At the DFT-PBEsol level, Ca<sub>5</sub>Au<sub>4</sub>Cd [#123] shows a unit cell volume (Z = 1) of 235.2 Å³.
At the BLYP level, praseodymium hexaboride [#221] shows a cell volume V of 72.87 Å³, a number of formula units Z of 1 and a volume per atom of 10.41 Å³.
At the DFT-r2SCAN level, Sr2NiWO6 [I4/m] (remark: not the ground state) shows a volume of the conventional unit cell of 244.2 Å³ and a number of formula units Z of 2.
According to DFT-PBEsol, SmAs2O4Br [P4/mmm] has a cell volume V (8 atoms) of 116.0 Å³ and a volume per atom of 14.50 Å³.
According to OFR2, CoNiW<sub>2</sub>P<sub>4</sub> [#164] has a unit-cell volume of 105.3 Å³ and a number of formula units Z of 1.
At the EAM (force field) level, Zr4FeNi [I422] (remark: doubtful: it relaxed to a cell whose proportions differ from the given one's by over 8%) shows a conventional cell volume (Z = 2) of 215.1 Å³.
According to r2SCAN+rVV10, U<sub>3</sub>NbC<sub>4</sub> [#221] has a unit cell volume of 111.8 Å³ and a number of atoms in the cell of 8.
According to DFT-PBEsol, PbCd2S3 [Cmmm] has a cell volume (Z = 2) of 292.5 Å³.